Calculated properties

r2SCAN gives AgBi3O6 in #10 a volume of 15.3 Å³/atom. r2SCAN gives Ti2TaZn in #123 a states at the Fermi level per eV per atom of its element (Ti 3d) of 0.87, a states at the Fermi level per eV per atom of its element (Ta 5d) of 0.57 and a states at the Fermi level per eV per atom of its element (Zn 3d) of 0.016.